| crystal | symmetry | method | result |
|---|---|---|---|
| tetragonal Sc2PdCu2 | P4/mbm | PET-OMat-S (machine-learned potential) | cell volume 168.2 Å³; number of formula units Z 2 |
| chalcopyrite CuGaS2 | - | LDA | unit cell volume (16 atoms) 285.9 Å³ |